Computed values

1. CuHf (P4/nmm): r²SCAN+D4 net magnetization 0.00 μB/atom